DFT results

With DFT (r2SCAN), we obtain for orthorhombic Sr3Ga2N4 (space group #52) (at 600 K) a median mean free path Λ of thermal energy carriers of 9.3 nm, a median speed of heat-carrying phonons of 2.5 km s⁻¹ and a median lifetime of the phonons responsible for heat conduction of 3.2 ps.
Calculations on cubic ordered Si0.5Sn0.5 (space group #221) with DFT (r2SCAN) yield an average volume per atom of 21 Å^3/atom.
With DFT (r2SCAN), we obtain for the (La_Hf + La_Hf) complex in ordered Hf0.5Zr0.5O2 (space group #7) (an ordered alloy) (remark: the host may rearrange around La_Hf–La_Hf(+2); the host may rearrange around La_Hf–La_Hf(0); La_Hf–La_Hf can rearrange into a lower defect) an E(2+/0) - E_VBM of -0.04 eV.
Calculations on tetragonal Mg3Au2Sn (space group #123) with DFT (r2SCAN) yield an unscreened Drude plasma frequency ħω_p of 8.49 eV, a minimum Drude plasma frequency over polarization directions of 7.19 eV, a lowest plasmon energy of 10.24 eV, a quasi-static Q_LSPR (−ε_1/ε_2) at 633 nm of 2.3, a solar absorptance of an opaque sample of 15 % and a VLT (10 nm film) of 25 %.
With DFT (r2SCAN), we obtain for monoclinic CaGe(PO4)2 (space group #15) a stiffness coefficient c11 of 110 GPa, a stiffness coefficient c12 of 52.1 GPa, a stiffness coefficient c13 of 35.0 GPa, a stiffness coefficient c22 of 275 GPa, a stiffness coefficient c23 of 92.6 GPa and a stiffness coefficient c33 of 174 GPa.
With r2SCAN+U, we obtain for monoclinic BaCoPuO5 (space group #15) a Co quadrupolar coupling constant C_Q (absolute value) of 18.6 MHz and a highest-frequency Co NQR line of 3.79 MHz.
Calculations on amorphous Sn64In36 oxide with r2SCAN+rVV10 (remark: a learned potential made the glass) yield a Cahill-Pohl minimum thermal conductivity at 300 K of 0.91 W/mK, a glass-limit thermal conductivity from Cahill's formula for T ≫ Θ_D of 1.0 W/mK, a longitudinal acoustic (LA) sound velocity v_LA of 5.02 km s⁻¹ and a S-wave velocity of 2.54 km s⁻¹.
With DFT (r2SCAN), we obtain for tetragonal Mg4Pd15Bi (space group #123) an incompressibility of 144 GPa.
With DFT (PBEsol), we obtain for Sc4N2Se3 (space group C2/m) a formation energy of -1.8 eV per atom.
With DFT (r2SCAN), we obtain for monoclinic Bi7O5F11 (space group #5) an energy above the hull (EAH) of 0.0 meV per atom, an atomisation energy per atom of 3.93 eV per atom, a D_calc of 8.49 g/cm^3 and a heat of formation with spin-orbit effects included of -2.040 eV per atom.
Calculations on a film of rock-salt ThSe(100) on orthorhombic PtSi(100) with r2SCAN+rVV10 yield an interface separation energy of 2.27 J/m², a minimum interfacial distance of 2.73 Å and a Φ(ThSe) − Φ(PtSi) of -2.49 eV.
Calculations on the point defect C_N (next to 4 In) in triclinic In2AlNP2 (space group #1) (1 in 4) with DFT (r2SCAN) yield a theoretical ε(lowest unoccupied) − ε(highest occupied) of 0.000 eV.
With DFT (r2SCAN), we obtain for cubic Mn2VAl (space group #225) a λ at the reflectance dip of 580 nm and a reflectance at the local minimum of the reflection spectrum of 43 %.
Calculations on KCo5S8 (space group C2/m) with DFT (r2SCAN) yield an average Bader charge of K of 0.83 e, an average Bader charge of Co of 0.80 e and an average Bader charge of S of -0.60 e.
Calculations on monoclinic Hf3Au4Al2 (space group #12) with DFT (r2SCAN) yield a DOS at E_F of 0.53 per eV per atom.
Calculations on a film of fcc Ag(100) on orthorhombic CrB(010), coincidence cell 2 with r2SCAN+rVV10 yield an interface separation energy of 2.49 J/m², a minimum interfacial distance of 2.56 Å and a Φ(Ag) − Φ(CrB) of 0.0598 eV.